DFT results

stannite Ag2ZnSiSe4 [I-42m], temperature: 300 | derived from AMSET without the carriers' screening of phonons (r2SCAN's bands fitted to HSE06's, with spin-orbit coupling), and from the phonons' Boltzmann equation (r2SCAN) | p-type zT_max at 600 K with κ_lat extrapolated from 300 K: 0.95